Calculated properties

- VRuP in P21/m: r²SCAN net moment 0.00 μB/formula unit
- Zr2VIn3 in R-3m: PBEsol+SOC (remark: another spin order may be lower) total spin moment 0.99 μB per formula unit
- YAlH3F9 in R3: r²SCAN net magnetic moment 0.00 μB/formula unit
- Ba12Sr5PtU6O36 in P-1: HSE06 magnetic moment 0.00 μB/formula unit
- WTaFe2 in Fm-3m: PW91 (remark: another spin order may be lower) net moment 2.65 μB/formula unit
- orthorhombic GdVO3: r²SCAN+U total spin moment 5.0 μB/formula unit
- NiAs-type chromium antimonide: PBE (remark: other calculations of this phase find no net moment) net magnetic moment 2.66 μB per formula unit
- Mg2MnP2O8 in P21/c: r²SCAN total spin moment 0.00 μB per formula unit
- CsMnFeO6 in P-31c: HSE06 (remark: not the ground state) net magnetic moment 4.00 μB per formula unit
- La3ZrSb5 in P63/mcm: PBE magnetic moment 0.00 μB per formula unit
- RhNbO4 in Cmm2: vdW-DF-cx total magnetic moment per formula unit 0.00 μB
- calcite-type strontium carbonate: r²SCAN+U total spin moment 0.00 μB per formula unit
- MnCoPtNi in P4/mmm: PBE (remark: another spin order may be lower) total spin moment 5.26 μB per formula unit
- AgRhSe2 in R3m: r²SCAN+rVV10 total spin moment per formula unit 0.00 μB
- Ni3B (trinickel boride) in Pnma: r²SCAN net moment per formula unit 0.00 μB
- Cr3B4 in Immm: BLYP net moment 0.00 μB/formula unit
- Cr5Fe in Cmmm: PBEsol (remark: doubtful: two programs disagree under PBEsol) total magnetic moment 1.80 μB per formula unit
- Sr2LaPuO6 in P21/c: r²SCAN net moment per formula unit 0.00 μB
- V2SnC MAX phase: PBE magnetic moment 0.00 μB per formula unit
- Ba2NiCoO6 in P-3m1: r²SCAN magnetic moment 0.00 μB per formula unit
- Be6B2O9 in P1: r²SCAN magnetic moment 0.00 μB/formula unit
- Tl4MoS4 in P-43m: HSEsol (remark: doubtful; another spin order may be lower) magnetic moment 2.00 μB per formula unit
- NiAl2GeO6 in R3: r²SCAN+U (remark: the magnetic order is undecided) total spin moment 2.0 μB per formula unit
- ScHf4C6 in I4/mmm: r²SCAN magnetic moment 0.00 μB per formula unit